Calculated properties

HSE predicts that SnCoMg2 (space group P63/mmc, No. 194) has a unit cell volume (Z = 2) of 142.8 Å³.
r2SCAN+SOC gives MoTiGe2Si2 (space group Amm2, No. 38) a unit cell volume (12 atoms) of 174.5 Å³.
r²SCAN predicts that LuGaO3 (space group R32) has a unit cell volume (hexagonal axes) of 348.1 Å³ and a number of formula units Z of 6.
r²SCAN gives AuCaGe (space group P63/mmc, No. 194) a unit cell volume (6 atoms) of 133.3 Å³ and a volume per atom of 22.21 Å³.